First-principles data

| Formula | Space group | System | Functional | Remark | Result |
|---|---|---|---|---|---|
| ZrW2S5Se | Cm | +2.25% biaxial strain in the (001) plane, other dimensions held | rVV10 | without LO-TO splitting | highest zone-center phonon 397 cm⁻¹ |
| LaY₂Pt | #63 | - | DFT-r2SCAN | - | electrons per atom (filled shells, La 5d) 2.4; band centre from the Fermi level (filled shells, La 5d) -1.43 eV; electrons per atom (filled shells, La 4f) 0.1; band centre from the Fermi level (filled shells, La 4f) -1.46 eV; electrons per atom (filled shells, Y 4d) 1.9; band centre from the Fermi level (filled shells, Y 4d) -1.60 eV |
| Pt2MnIn | I4/mmm | - | DFT-r2SCAN | - | electrons per atom (filled shells, In 5p) 2.5; band centre from the Fermi level (filled shells, In 5p) -4.34 eV |
| LiRh | #187 | - | DFT-r2SCAN | - | field gradient Vzz (Li) -0.25 ×10²¹ V/m²; field gradient's asymmetry (Li) 0.00; quadrupole coupling size (Li) 0.244 MHz; highest NQR line (Li) 0.122 MHz |
| In₆NP₂As₃ | #156 | +2% biaxial strain in the (0001) plane, other dimensions held | PET-OMAD-S (machine-learned potential) | - | lowest optical phonon at the zone centre (negative if imaginary) 28.37 cm⁻¹ |
| GaAl₆Sb₇ | #160 | - | PBEsol+D3(BJ) | - | formation energy -0.02 eV per atom |
| NaWF₆ | #2 | - | DFT-HSE06 | - | calculated least direct gap 2.25 eV |
| LuWO₄Cl | #2 | - | DFT-r2SCAN | - | shear modulus 28.2 GPa; Young's modulus 74.9 GPa; Poisson ratio 0.33; density 6.46 g/cm³; hydrostatic bulk modulus 68.7 GPa; universal anisotropy index 1.9 |